Calculated properties

According to r2SCAN+rVV10, BaAuI (Pnma) has a conventional cell volume of 420.0 Å³ and a number of atoms in the cell of 12.
At the rigid-ion Morse (force field) level, BaSr2MgSi2O8 (#164) shows a unit cell volume of 190.3 Å³, a number of formula units Z of 1 and a volume per atom of 13.59 Å³.
According to r2SCAN+rVV10, AuGaTe2 (gold gallium telluride) (#122) has a unit cell volume (16 atoms) of 473.3 Å³.
At the PET-OMAD-S (machine-learned potential) level, CsBi2 (Fd-3m) shows a cell volume V (Z = 8) of 889.4 Å³.
At the r2SCAN+U level, LaZnNiFeO6 (Cm) shows a volume of the unit cell of 212.8 Å³ and a number of atoms in the cell of 20.
According to r2SCAN+rVV10, Cu3InI6 (P-31m) has a unit cell volume of 638.4 Å³, a number of formula units Z of 2 and a volume per atom of 31.92 Å³.
According to DFT-PBE, TaNbC2 (tantalum niobium carbide) (#123) has a cell volume V of 44.93 Å³ and a number of formula units Z of 1.
At the PET-OMat-S (machine-learned potential) level, the Ni-Au-In compound Ni2AuIn (#131) shows a volume of the conventional unit cell (Z = 4) of 236.9 Å³.
At the SevenNet-0 (machine-learned potential) level, the Zr-Pd-Ni-Al compound ZrPdNiAl (#216) shows a volume of the unit cell of 251.0 Å³, a number of formula units Z of 4 and a volume per atom of 15.69 Å³.
At the DFT-r2SCAN level, the Pt-Ag compound PtAg (#59) shows a unit cell volume (Z = 2) of 64.80 Å³.
According to DFT (LDA), the Ba-Ir compound BaIr (#166) has a cell volume (hexagonal axes, Z = 6) of 412.1 Å³ and a volume per atom of 34.34 Å³.
At the DFT-PBEsol level, CsRb2SbF6 (#146) shows a volume of the unit cell (hexagonal axes) of 652.6 Å³ and a number of formula units Z of 3.
According to r2SCAN+U, Na2Tl2CoF6 (sodium thallium cobalt fluoride) (#12) has a conventional cell volume of 357.3 Å³ and a number of atoms in the cell of 22.
At the DFT-PBEsol level, L12 ErPt3 shows a conventional cell volume (Z = 1) of 65.84 Å³ and a volume per atom of 16.46 Å³.
At the r2SCAN+rVV10 level, HfO2 (P42/nmc) shows a cell volume V (Z = 2) of 65.94 Å³.
According to DFT-PBE, Sr2TiPbO6 (strontium titanium lead oxide) (#123) has a unit cell volume (10 atoms) of 139.9 Å³ and a volume per atom of 13.99 Å³.